First-principles data

## BaPF in Cmcm
hybrid DFT (HSE06) results
calculated band gap: 0.00 eV